Computed values

Compound & Symmetry & Method & Remark & Result \\
\hline
tetragonal Fe-Pt-Ni compound FePtNi6 & P4/mmm & PBE & - & net moment 6.72 μB per formula unit \\
orthorhombic zirconium gallium silicide Zr2GaSi3 & Amm2 & r2SCAN & - & total magnetic moment 0.00 μB per formula unit \\
tetragonal manganese nitride Mn8N & P4_2/mnm & r2SCAN & - & magnetic moment per formula unit 0.00 μB \\
monoclinic sodium thallium gadolinium iodide Na2TlGdI6 & C2 & r²SCAN+rVV10 & - & magnetic moment 7.0 μB per formula unit \\
monoclinic chromium uranium selenide CrUSe4 & P2_1/m & r²SCAN+rVV10 & - & net magnetic moment per formula unit 0.00 μB \\
orthorhombic silver copper manganese fluoride AgCu3Mn2F12 & Cmmm & PBE+U & another spin order may be lower & net magnetic moment 5.99 μB/formula unit \\
hexagonal AsVSe4 & P-6m2 & LDA & another spin order may be lower & total magnetic moment 0.81 μB per formula unit \\
tetragonal Cr-Ir-Zn compound Cr2Ir3Zn & P4/mmm & r2SCAN & - & total magnetic moment 0.00 μB/formula unit \\
triclinic Ag4Ir3W(SO4)8 & P-1 & r²SCANh & the magnetic order is undecided & net magnetic moment 3.00 μB/formula unit \\
hexagonal yttrium iron cobalt boride Y2Fe3Co4B3 & P6/mmm & PBE & another spin order may be lower & total magnetic moment 7.0 μB per formula unit \\
tetragonal CaPt8Cu18Ag4Zn & P4/mmm & r2SCAN & - & net moment 0.00 μB/formula unit \\
La4Cu2O & I4/mmm & r2SCAN & - & total magnetic moment 0.00 μB per formula unit \\
monoclinic Cu2Si2S5 & C2 & HSEsol & - & magnetic moment 0.00 μB per formula unit \\
tetragonal copper iron chloride Cu2FeCl4 & I-42m & BEEF-vdW & - & net moment per formula unit 0.00 μB \\
orthorhombic Gd-Y-Ag-In compound GdY2Ag3In3 & Amm2 & MGGAC & another spin order may be lower & magnetic moment per formula unit 7.28 μB \\
tetragonal lithium nickel scandium fluoride LiNiScF6 & P4_2nm & r²SCAN+U & - & magnetic moment 2.00 μB per formula unit \\
monoclinic Cd(NO3)Br & P2_1 & r²SCAN+rVV10 & - & total spin moment per formula unit 0.00 μB \\
orthorhombic barium yttrium iron oxide Ba2YFe4O8 & Cmmm & PBE+U & another spin order may be lower & magnetic moment 1.01 μB/formula unit \\
orthorhombic yttrium cobalt carbide YCoC2 & Amm2 & r²SCAN+rVV10 & - & net magnetic moment 0.00 μB/formula unit \\
tetragonal lanthanum magnesium hydride LaMg2H7 & P4_12_12 & r2SCAN & - & magnetic moment 0.00 μB per formula unit \\
tetragonal YTaO4 (yttrium tantalate) & I4_1/amd & r2SCAN & - & magnetic moment 0.00 μB per formula unit \\
trigonal VWS2Se2 & P3m1 & rev-vdW-DF2 & another spin order may be lower & net magnetic moment 0.77 μB/formula unit \\
monoclinic sodium hafnium selenide Na2HfSe3 & C2/c & r²SCAN+rVV10 & - & total magnetic moment 0.00 μB/formula unit \\
tetragonal Ac-Hg-Bi compound AcHgBi2 & P4/nmm & r²SCAN+rVV10 & - & magnetic moment 0.00 μB per formula unit \\